DFT results

## NH4AgMoS4 (100) (I-4, No. 82), S termination above S and H
r2SCAN+rVV10 results
average surface stress (fxx + fyy)/2 (positive in tension): 0.3 N/m

## Bi2Ge2O7 (C2/m), (010) surface, ending in Bi over 2 O
DFT (r2SCAN) results
average surface stress (fxx + fyy)/2 (positive in tension): 1.2 N/m

## Ge2AsS2 (401) (C2/m, No. 12), S termination above Ge, S, As, Ge, S and Ge
r2SCAN+rVV10 results
average surface stress (fxx + fyy)/2 (positive in tension): -0.2 N/m

## Hf6N5 (C2/m), (131) surface, ending in Hf6N5 over Hf6N5
DFT (r2SCAN) results
average surface stress (fxx + fyy)/2 (positive in tension): 4.1 N/m

## CH3NH3AsO2·H2O (001) (P21, No. 4), H termination above O
r2SCAN+rVV10 results
average surface stress (fxx + fyy)/2 (positive in tension): 0.1 N/m

## Ti3CO2 (111) (Fddd, No. 70), TiO termination above O
DFT (r2SCAN) results
average surface stress (fxx + fyy)/2 (positive in tension): 0.2 N/m

## β-HgS (100) (F-43m, No. 216), a half layer of Hg termination above S
r2SCAN+rVV10 results
average surface stress (fxx + fyy)/2 (positive in tension): 0.2 N/m

## KRh2P2 (103) (I4/mmm, No. 139), Rh termination above P
DFT (r2SCAN) results
average surface stress (fxx + fyy)/2 (positive in tension): 0.0 N/m

## Zn5Al3 (Cmmm), (010) surface, ending in half a plane of Zn2Al2 over Zn3Al
DFT (r2SCAN) results
average surface stress (fxx + fyy)/2 (positive in tension): 1.3 N/m

## Sc4Mg3Ni (101) (P4/mmm, No. 123), a half layer of Mg termination above Sc and Mg
DFT (r2SCAN) results
average surface stress (fxx + fyy)/2 (positive in tension): 0.7 N/m

## AgIn3As2Se2 (001) (P-4m2, No. 115), a half layer of Ag termination above Se
r2SCAN+rVV10 results
average surface stress (fxx + fyy)/2 (positive in tension): 0.2 N/m

## V2PdC (R-3m), (10-14) surface, ending in V over PdC
DFT (r2SCAN) results
average surface stress (fxx + fyy)/2 (positive in tension): 2.6 N/m

## Ti4NiC2 (130) (Cmcm, No. 63), TiNi termination above 2 Ti
DFT (r2SCAN) results
average surface stress (fxx + fyy)/2 (positive in tension): 2.2 N/m

## CaSb2F8 (110) (C2/m, No. 12), F termination above F and Sb
r2SCAN+rVV10 results
average surface stress (fxx + fyy)/2 (positive in tension): 0.1 N/m

## δ-Ni2Si (001), Ni termination above Si
DFT (r2SCAN) results
average surface stress (fxx + fyy)/2 (positive in tension): 4.3 N/m

## MnCo3Ga2 (110) (Cmmm, No. 65), a half layer of Mn termination above Co
DFT (r2SCAN) results
average surface stress (fxx + fyy)/2 (positive in tension): 1.2 N/m

## tetragonal YNbO4 (101), YO termination above O, O, Nb, O, O, Nb, O, O, YO and O
DFT (r2SCAN) results
average surface stress (fxx + fyy)/2 (positive in tension): 1.8 N/m

## ZrNbO4 (001) (C2/m, No. 12), O termination above NbO2
DFT (r2SCAN) results
average surface stress (fxx + fyy)/2 (positive in tension): 2.8 N/m

## Tb2Ni2Sn (P4/mbm), (100) surface, ending in Tb over Ni
DFT (r2SCAN) results
average surface stress (fxx + fyy)/2 (positive in tension): 1.1 N/m

## MnPtF6 (R-3), (10-11) surface, ending in half a plane of Mn over F
r2SCAN+U results
average surface stress (fxx + fyy)/2 (positive in tension): -0.8 N/m

## Nb6Ni16Si7 (100) (Fm-3m, No. 225), a half layer of Si termination above Nb
DFT (r2SCAN) results
average surface stress (fxx + fyy)/2 (positive in tension): 1.6 N/m

## rhombohedral Cr2Se3 (0001), a half layer of Cr termination above 3 Se
DFT (r2SCAN) results
average surface stress (fxx + fyy)/2 (positive in tension): 0.5 N/m

## UNBr (001) (P4/nmm, No. 129), Br termination above U
r2SCAN+rVV10 results
average surface stress (fxx + fyy)/2 (positive in tension): 1.0 N/m

## inverse perovskite Sr3PbO (110), a half layer of Sr termination above SrPbO
r2SCAN+rVV10 results
average surface stress (fxx + fyy)/2 (positive in tension): 0.4 N/m